Formula	Symmetry	Theory	Remark	Result
CuFe2Sn2	Pmma, #51	PBE	other calculations of this phase find no net moment	total magnetic moment 3.9 μB per formula unit
InGaAl4Te6	Cm	HSE06+D3	-	net moment 0.00 μB per formula unit